According to SCAN+rVV10, Sb2B2PAs3 in Cm, No. 8 has a density of states within about 0.2 eV of the Fermi level of 0.159 states/eV per atom.